Calculated properties

Calculations on sodium zinc antimonide (NaZnSb) (P4/nmm) with r2SCAN yield a volumetric mass density of 4.81 g/cm3 and an energy above the lowest-energy combination of other phases of 8 meV atom⁻¹.